DFT results

According to Boltzmann equation in the hybrid HSE06, cubic MgCo2S4 (magnesium cobalt sulfide) in Fd-3m, No. 227 (temperature: 300) has a HSE06 lattice thermal conductivity κ_lat at 300 K, averaged over x, y and z of 25.9 W/m·K, a min. principal κ_L (300 K, BTE, HSE06) of 25.93 W/m·K, a HSE06 Boltzmann-transport lattice thermal conductivity anisotropy (highest/lowest direction) at 300 K of 1.00, a phonon ⟨Γ/ω⟩ at 300 K (HSE06, BTE) of 0.38 % and an off-diagonal fraction κ_OD/κ_L at 300 K from phonon Boltzmann transport at the HSE06 level of 1.87 %.